Computed values

Compound & Space group & Functional & Remark & Result \\
\hline
rhombohedral GdKO$_2$ & R$\bar{3}$m & DFT-r2SCAN & - & total magnetic moment per formula unit 0.00 μB \\
tetragonal Ca$_4$CrFe$_3$O$_8$ & P$\bar{4}$2m & DFT-r2SCAN & - & total spin moment 0.00 μB/formula unit \\
Hf5N4 & P-3m1 & DFT-r2SCAN & - & total spin moment 0.00 μB/formula unit \\
Cu3Mg2SbO6 & R-3c & DFT-HSE06 & - & magnetic moment per formula unit 0.00 μB \\
orthorhombic LaFeO3 & Pnma & r²SCAN+U & in its own antiferromagnetic order & total magnetic moment 0.00 μB/formula unit \\
rhombohedral O$_{87}$Ta$_{16}$TeW$_{16}$ & R3m & DFT-r2SCAN & - & net moment 0.00 μB per formula unit \\
antifluorite Be$_2$C & - & r²SCAN+rVV10 & - & net moment 0.00 μB per formula unit \\
orthorhombic Al$_2$EuGe & Pnma & PBE+U & other calculations of this phase find no net moment & magnetic moment 7.05 μB per formula unit \\
orthorhombic S$_7$Sc$_{37}$Si$_{30}$ & Cmmm & DFT-r2SCAN & - & net moment 0.00 μB/formula unit \\
orthorhombic AmCdO$_7$SbTi & Imma & DFT-r2SCAN & - & total spin moment per formula unit 6.00 μB \\
monoclinic AgNaNi$_2$O$_8$V$_2$ & P2$_1$/m & r²SCAN+rVV10 & - & net magnetic moment 0.00 μB/formula unit \\
CsRbF2 & Fd-3m & DFT-r2SCAN & - & net moment 0.00 μB per formula unit \\
cubic MnNpO$_6$Ra$_2$ & Fm$\bar{3}$m & r²SCAN+U & - & total magnetic moment 6.0 μB/formula unit \\
Fe2RhAu & Pmmm & DFT-r2SCAN & - & total spin moment 7.17 μB/formula unit \\
orthorhombic Mn$_3$O$_{14}$SnSr$_6$ & Amm2 & PBE+U & another spin order may be lower & net moment 9.53 μB per formula unit \\
tetragonal CrF$_6$Li$_2$ & P4$_2$/mnm & r²SCAN+U & the magnetic order is undecided & total magnetic moment per formula unit 2.00 μB \\
cubic PdRaSi & P2$_1$3 & DFT-r2SCAN & - & magnetic moment 0.00 μB/formula unit \\
triclinic BaCa$_2$O$_3$ & P1 & DFT-r2SCAN & - & net magnetic moment 0.00 μB/formula unit \\
monoclinic EuGeNi & P2$_1$/c & DFT-r2SCAN & - & total magnetic moment 6.94 μB per formula unit \\
trigonal As$_3$O$_8$Tl & P$\bar{3}$ & DFT-r2SCAN & - & total spin moment 0.00 μB per formula unit \\
orthorhombic La$_2$O$_6$U & Immm & DFT-r2SCAN & - & net moment 0.00 μB per formula unit \\
orthorhombic Co$_2$MnPt$_5$ & Cmmm & DFT-PBEsol & another spin order may be lower & net magnetic moment 8.31 μB/formula unit \\
orthorhombic Gd$_2$GeNi$_8$Pb & Immm & SOGGA & another spin order may be lower & total spin moment per formula unit 14.25 μB \\
Nb3PN & Cmcm & DFT-r2SCAN & - & net moment per formula unit 0.00 μB \\
FeVMoO$_7$ & Pmn2$_1$, No. 31 & r²SCAN+U & - & net magnetic moment 0.00 μB per formula unit \\
SO4Cl2 & C2 & vdW-DF3-opt2 & - & magnetic moment per formula unit 0.00 μB \\
tetragonal Mo$_5$Si$_2$ & P4$_2$/mmc & DFT-r2SCAN & - & magnetic moment 0.00 μB per formula unit \\
K2NiF4-type F$_4$MnRb$_2$ & - & DFT-r2SCAN & - & magnetic moment per formula unit 0.00 μB \\
monoclinic CrTe$_6$V$_2$ & C2/m & r²SCAN+rVV10 & - & total magnetic moment 5.19 μB/formula unit \\
LiY2OsO6 & P21/c & DFT-r2SCAN & - & net magnetic moment 0.00 μB/formula unit \\
tetragonal CSb$_2$Y$_4$ & I4/mmm & r²SCAN+rVV10 & - & magnetic moment 1.03 μB per formula unit \\
cubic P$_4$Th$_3$ & I$\bar{4}$3d & DFT-r2SCAN & - & magnetic moment per formula unit 0.00 μB \\